{"compound": "GaSe", "space_group": "P-3m1", "method": "r2SCAN+D4", "net moment per formula unit [μB]": 0.00}
{"compound": "TaSi38BC40", "space_group": "Pmm2", "method": "r2SCAN+rVV10", "magnetic moment per formula unit [μB]": 0.00}
{"compound": "PbFeO(BO3)", "space_group": "Pnma", "method": "BEEF-vdW", "remark": "in its own antiferromagnetic order", "net magnetic moment [μB per formula unit]": 0.00}
{"compound": "Li2Be3GeN4", "space_group": "C2/m", "method": "r2SCAN meta-GGA", "magnetic moment [μB/formula unit]": 0.00}